When TaNiGa (space group No. 107) is calculated with DFT-PBEsol, the unit-cell volume is 82.73 Å³ and the number of formula units Z is 2.